r2SCAN+rVV10 run on RbTl3U2S6 (C2/m) finished: formation energy relative to the convex hull = 46 meV/atom, crystal binding energy relative to isolated atoms = 4.45 eV/atom, density ρ = 6.66 g/cm3, formation energy per atom including spin-orbit coupling = -1.215 eV/atom
DFT (r2SCAN) run on orthorhombic PdSnTe (Pbca, No. 61) finished: net magnetization = 0.00 μB/atom
DFT (PBEsol) run on Mn3Si4 (I4/mmm), no spin finished: volume = 10.9 Å³ per atom
DFT (r2SCAN) run on La5Au2Sn (I4/mcm) finished: volume = 31.1 Å³ per atom
GFN1-xTB (tight binding) run on monoclinic ordered Ga0.75Al0.25As (Cm, No. 8) finished: minimum optical phonon frequency ω_min at the Γ point (imaginary modes negative) = 37.96 cm-1
r2SCAN+rVV10 run on Au(111) on C-terminated ζ-Fe2N-structured W2C(110) finished: work of interfacial separation per unit area = 2.18 J/m2, metal–substrate work of adhesion Wa (not exceeding 2σ_metal) = 2.18 J/m2, contact angle = 39.0 °, interface spacing = 2.15 angstrom
r2SCAN with HSE06 band edges run on cubic strontium titanate (Pm-3m, No. 221), W dopant on a Sr site (remark: further charges may be stable; The perfect crystal gains by a distortion that a defect or a carrier set off in another calculation, so it is probably unstable at 0 K, and these numbers are for the undistorted form) finished: unpaired-electron count n_unp at a net charge of +4 = 0.00, unpaired-electron count n_unp at a net charge of +3 = 1, unpaired-electron count n_unp at a net charge of +2 = 2
r2SCAN+rVV10 run on monoclinic C12H16MgO8 (P2_1/c, No. 14) finished: Mg-site Vzz = -1.06 ×10²¹ V/m², asymmetry parameter of the electric field gradient at Mg = 0.26, magnitude of the Mg quadrupole coupling constant = 5.09 MHz, Mg NQR frequency ν_NQR (highest line) = 1.51 MHz